{"formula": "triclinic Li2AgAuSb4", "sg": "P1", "xc": "PET-MAD-S 1.6 (machine-learned potential)", "remark": "without LO-TO splitting", "highest Γ-point phonon frequency [cm-1]": 295}
{"formula": "monoclinic In4HgSeTe2", "sg": "P2/m", "case": "at a pressure of 2 GPa", "xc": "HSEsol", "average volume per atom [Å³/atom]": 26}
{"formula": "tetragonal KNaNbOF5", "sg": "P4/nmm", "xc": "r2SCAN", "strongest IR peak position [cm-1]": 546, "IR intensity of the most intense mode [km/mol]": 967, "total intensity of the IR-active modes [km/mol]": 2424, "frequency of the highest polar LO mode [cm-1]": 1012}
{"formula": "AgAlO2", "sg": "P63/mmc", "case": "Ti on Al's site", "xc": "r2SCAN with HSE06 band edges", "remark": "further charges may be stable", "(+/0) defect level above the top of the valence band [eV]": 2.23}
{"formula": "cubic TiFeRhAl", "sg": "F-43m", "case": "temperature: 300, bands: hse06, carriers: electrons, doping: 19", "xc": "phonons at Γ and the response to a field (r2SCAN)", "ε_s (AMSET input)": 54.0, "effective energy of the polar optical phonons [meV]": 42}
{"formula": "tetragonal ordered Mg0.4Zn0.6Se0.2S0.8", "sg": "I-4m2", "xc": "r2SCAN shifted to the HSE06 gap", "lowest photon energy with direct absorption coefficient α_dir ≥ 1 μm⁻¹ [eV]": 3.56, "calculated E_onset − E_g [eV]": 0.03, "lowest photon energy with direct absorption coefficient α_dir ≥ 10 μm⁻¹ [eV]": 4.71, "direct contribution to the absorption coefficient at 589 nm [per μm]": 0.00, "ideal PCE at 0.5 μm absorber thickness (direct transitions only) [%]": 1.0}
{"formula": "triclinic TiV3O8", "sg": "P1", "case": "at 600 kelvin", "xc": "r2SCAN+U", "phonon frequency below which 50% of the heat is carried [cm-1]": 85, "phonon frequency below which 90% of the heat is carried [cm-1]": 315}
{"formula": "triclinic Al17O21N3", "sg": "P1", "case": "carbon at the nitrogen position (CN), Wyckoff position 1a (0.48, 0.24, 0.51)", "xc": "r2SCAN with HSE06 band edges", "emission linewidth at 300 K for hole capture by the -1 charge state [eV]": 0.78}
{"formula": "orthorhombic La4O4Se3", "sg": "Amm2", "xc": "r2SCAN", "remark": "without LO-TO splitting", "highest Γ-point phonon frequency [cm-1]": 471}
{"formula": "Mg3Y4Ag", "sg": "P4/mmm", "case": "on the lattice of Mg3La4Ag", "xc": "v2-sregTM", "D(E) averaged from about 0.2 eV below to about 0.2 eV above E_F [states/eV per atom]": 1.127}
{"formula": "tetragonal SrRh2SnSb", "sg": "P4/nmm", "xc": "r2SCAN", "partial DOS of Sr 4d states at E_F per eV and Sr atom": 0.41, "partial DOS of Rh 4d states at E_F per eV and Rh atom": 0.55, "partial DOS of Sn 5s states at E_F per eV and Sn atom": 0.056, "partial DOS of Sn 5p states at E_F per eV and Sn atom": 0.44, "partial DOS of Sb 5s states at E_F per eV and Sb atom": 0.044, "partial DOS of Sb 5p states at E_F per eV and Sb atom": 0.43}
{"formula": "monoclinic Sr2CaReO6", "sg": "P2_1/c", "case": "(001) slab, O termination above O and CaRe", "xc": "r2SCAN", "workfunction [eV]": 3.3}
{"formula": "monoclinic Na2TlInS4", "sg": "P2/m", "xc": "r2SCAN", "E above hull [meV atom⁻¹]": 6, "cohesive energy of the solid [eV per atom]": 3.20, "ρ [g/cm^3]": 4.74, "SOC-corrected formation energy [eV per atom]": -0.885}
{"formula": "orthorhombic CuInHfSeS2", "sg": "Cmcm", "xc": "r2SCAN", "EFG tensor eigenvalue V_zz for Se [×10²¹ V/m²]": 4.80, "EFG asymmetry parameter η at the Se site": 0.35, "EFG tensor eigenvalue V_zz for S [×10²¹ V/m²]": 2.82, "EFG asymmetry parameter η at the S site": 0.09, "abs(C_Q) for S [MHz]": 4.74, "highest-frequency S NQR line [MHz]": 2.37}
{"formula": "orthorhombic SnP2", "sg": "Cmmm", "xc": "r2SCAN", "spectral width of the hyperbolic regime [eV]": 0.00, "⟨ε_2^inter⟩ (800–2500 nm)": 7.2}
{"formula": "triclinic MgGe2O5", "sg": "P-1", "case": "fluorine at the oxygen position (FO), Wyckoff 2i, x = 0.12, y = 0.95, z = 0.25, growth conditions giving the defect its lowest formation energy", "xc": "r2SCAN with HSE06 band edges", "remark": "further charges may be stable", "formation energy in the +1 charge state with the Fermi level at the valence band maximum [eV]": -2.33, "formation energy in the -1 charge state with the Fermi level at the valence band maximum [eV]": 7.08}